[r2SCAN meta-GGA] Pd₂GeSi (P2₁/m, no. 11): magnetic moment = 0.00 μB per formula unit
[DFT (PBE)] GaFe₃Ti₂ (P6₃/mmc, no. 194) (remark: doubtful): magnetic moment = 3.25 μB per formula unit
[r2SCAN meta-GGA] LuS2 (P21/c): magnetic moment = 0.00 μB per formula unit
[optB88-vdW+U] MnCdS₂ (Pmm2, no. 25) (remark: not the ground state): magnetic moment = 5.0 μB per formula unit